TiZr2 (P6/mmm, #191) | HSE06 | unit-cell volume (3 atoms) 62.00 Å³ | volume per atom 20.67 Å³
EuSrTi2O6 (I-42m, #121) | PBEsol | cell volume V 233.5 Å³ | number of atoms in the cell 20 | volume per atom 11.67 Å³
TaW2C3 (P-6m2, #187) | PBEsol | volume of the unit cell 63.60 Å³ | number of formula units Z 1
Mg3Ag (Immm, #71) | EAM (force field) (remark: doubtful: it relaxed to a cell whose proportions differ from the given one's by over 8%) | volume of the unit cell (8 atoms) 169.4 Å³
NbW2Mo2Si10 (Fmmm, #69) | PET-OMAD-S (machine-learned potential) | unit cell volume (Z = 4) 811.7 Å³
4H-SnS2 (P63mc, #186) | vdW-DF-C09 | volume of the conventional unit cell 135.7 Å³ | number of atoms in the cell 6
Ti4H (Pm-3m) | r2SCAN | unit cell volume (5 atoms) 70.60 Å³
Ba2YPuS6 (P21/c) | r2SCAN+rVV10 | unit cell volume 540.8 Å³ | number of atoms in the cell 20